{"formula": "titanite-type AlCaFO₄Si", "case": "Si vacancy defect", "xc": "HSE06", "remark": "further charges may be stable", "ε(2-/3-) − Ev [eV]": 3.84, "Ec − ε(2-/3-) [eV]": 3.43, "ε(3-/4-) − Ev [eV]": 4.08, "Ec − ε(3-/4-) [eV]": 3.19}
{"formula": "Al₇GaO₁₂", "sg": "R-3", "case": "Ga self-interstitial", "xc": "r2SCAN with HSE06 band edges", "ε(3+/+) − Ev [eV]": 4.95, "Ec − ε(3+/+) [eV]": 2.45, "ε(+/-) − Ev [eV]": 5.67, "Ec − ε(+/-) [eV]": 1.73}